Within r2SCAN, Ti3SnO8 (titanium tin oxide) (Immm) is found to have a formation energy per atom of -2.92 eV per atom. Within r2SCAN, O-site F next to In-site Hf (F_{O}–Hf_{In}) in InGaZnO4 (indium gallium zinc oxide) (P2/m) (ordered alloy structure) is found to have a pair binding energy (isolated defects minus complex) for F_{O}^{+} + Hf_{In}^{+} ⇌ (F_{O}-Hf_{In})^{2+} of -0.14 eV. Holes in RbLaS2 (R-3m) was studied in HSE06 + SOC, where its Seebeck coefficient at 600 K and a carrier concentration of 1e+18 cm⁻³ equals 762 uV/K, its Seebeck coefficient at 600 K and a carrier concentration of 1e+19 cm⁻³ equals 564 uV/K, its Seebeck coefficient at 600 K and a carrier concentration of 1e+20 cm⁻³ equals 372 uV/K and its Seebeck coefficient at 600 K and a carrier concentration of 1e+21 cm⁻³ equals 205 uV/K. the Ta-Mn compound TaMn (Pm-3m) was studied in r2SCAN, where its average QTAIM charge of Ta equals 0.75 e and its average QTAIM charge of Mn equals -0.75 e. MoCoGaC (P63mc) was studied in PBEsol, where its polycrystalline shear modulus in the Voigt-Reuss-Hill approximation equals 97.32 GPa, its polycrystalline Young's modulus (Hill) equals 252.7 GPa, its ΔE relative to P-3m1 equals -11.61 meV atom⁻¹, its Hill-averaged Poisson ratio equals 0.298, its vL (polycrystal) equals 6.329 km/s and its transverse acoustic velocity vT in polycrystalline form equals 3.394 km/s. Ni3Al15Ge4 (nickel aluminum germanide) (Im-3m) was studied in r2SCAN, where its germanium 4p occupation number per atom equals 2.9 and its centroid of the occupied Ge 4p PDOS (EF = 0) equals -3.20 eV. the Ti-Co-Cu compound TiCo2Cu (P4/mmm) was studied in r2SCAN, where its V/N equals 11.6 Å³/atom. Ag2CuPTeSe3 (Pmn21) was studied in r2SCAN, where its formation energy per atom equals -0.10 eV per atom. Within r2SCAN, ScRu6As4 (scandium ruthenium arsenide) (P-6m2) is found to have an EFG Vzz (Sc) of -1.00 ×10²¹ V/m², a Sc-site field-gradient asymmetry parameter of 0.00, a Sc quadrupolar coupling constant CQ (absolute value) of 5.33 MHz and a highest zero-field quadrupole resonance frequency of the Sc nuclei of 1.14 MHz. BaCaCuGe3 (Fmmm) was studied in r2SCAN, where its real permittivity ε′ at 633 nm equals 8.6 and its imaginary part of the dielectric function at 633 nm equals 17. Within r2SCAN+rVV10 shifted to the HSE06 gap, C10H16O4 (P21) is found to have a n∞ of 1.59, an electronic contribution to the dielectric constant of 2.52, a refractive index at 589 nm of 1.60, a birefringence in the long-wavelength limit of 0.049, a birefringence Δn at 589 nm of 0.052 and an Abbe no. of 71. Within r2SCAN, the Ta-V-Fe compound TaVFe4 (F-43m) is found to have a CIELAB lightness L* of 82, a CIELAB a* (+ red, − green) of 0.00, a color parameter b* of 4 and a chroma in the CIE L*a*b* colour space of 4.